Simulation summary

| Crystal | Symmetry | Case | Functional | Remark | Result | experimental value |
|---|---|---|---|---|---|---|
| BaPbTi2O6 | P4/mmm | on the lattice of BaPbZr2O6 | PBE | - | calculated E_g (direct) 1.571 eV | - |
| BaLu2S4 | Pnma | - | HSE06 | - | formation energy -2.34 eV/atom | - |
| K2Sr(CO3)2 | R-3m | - | r²SCAN+rVV10 | - | volume per atom 14.6 Å3/atom | - |
| AlBP2 | P3m1 | +0.5% biaxial strain in the (11-20) plane | PET-OMat-S (machine-learned potential) | - | volume per atom 16.3 Å3/atom | - |
| CsMgNpS3 | Cmcm | - | r²SCAN | - | formation energy -1.83 eV/atom | - |
| LiMn2FeO6 | R3 | - | PET-OMat, quasi-harmonic to first order, on a structure that the potential relaxed and DFT didn't | - | orientationally averaged coefficient of linear thermal expansion α at 300 K from a machine-learned interatomic potential 10.5 ppm/°C; mean α_L (ML potential, 300–1000 K) 12.8 ppm/°C; a-axis CTE at 300 K (MLIP) 8.5 ppm/°C; linear thermal expansion coefficient along the b axis at 300 K from a machine-learned potential 8.5 ppm/°C | - |
| NdGaO3 | Pnma | - | GW (G₀W₀@r²SCAN) | 4f levels left out | calculated energy gap 6.10 eV | band gap 3.8 eV (single crystal) |
| B4MgW | Immm | - | r²SCAN, from the optical spectrum | - | ħω_p (Drude) 4.51 eV | - |
| ordered WS0.5Se1.5 | P3m1 | -1% uniaxial strain along [1-100] | GFN1-xTB (tight binding) | - | directionally averaged hole effective mass (harmonic mean) 0.787 m0; strain energy 1.073 meV/atom; uniaxial stress (tension positive) -1.892 GPa | - |
| LiNb2O5 | Cmcm | - | r²SCAN, from the optical spectrum | - | ħω_p (Drude) 1.90 eV | - |
| B2 TiRu | Pm-3m | +1% biaxial strain in the (001) plane | PBEsol | - | resistivity ρ at 300 K 5.5 μΩ·cm | - |
| ordered In0.75Al0.25As | Pm | - | PBE | - | calculated energy gap 0.16 eV | - |
| K2TlBi | P63mc | - | PBE | - | volume per atom 41.6 Å3/atom | - |
| Ba3CuO5Sr | Pmmn | - | r²SCAN | - | energy above the convex hull of competing phases 21 meV/atom | - |
| Cs2KSb | F-43m | element: K | r²SCAN, harmonic | - | min. optical phonon freq. at Γ (DFT-r2SCAN, neg. if imag.) 47 1/cm; r2SCAN frequency of the highest-lying Γ phonon before the LO-TO correction 91 1/cm; lowest cell-doubling phonon frequency (r2SCAN, negative if imaginary) 8 1/cm; wavenumber of the largest imaginary mode at the r²SCAN level (written as negative, 0 if absent) 0 1/cm; maximum phonon frequency (r2SCAN) 106 1/cm; mean vibrational frequency from the r²SCAN functional 61 1/cm | - |
| K2PdI4 | P4/mmm | - | r²SCAN | - | theoretical density 3.85 g/cc; energy above the convex hull of competing phases 20 meV/atom; E_coh 2.63 eV/atom | - |